PBE gives GeSi4C4Sn (Imm2) a unit-cell volume of 262.0 Å³ and a number of formula units Z of 2.

rVV10 predicts that GeTiS2Se2 (P3m1) has a unit cell volume (Z = 2) of 260.8 Å³.

r2SCAN predicts that Cs4RbKBi2 (P-62m) has a unit cell volume of 1317 Å³, a number of atoms in the cell of 24 and a volume per atom of 54.88 Å³.

r2SCAN predicts that Cu2SnP2 (P-3m1) has a unit cell volume (5 atoms) of 83.74 Å³.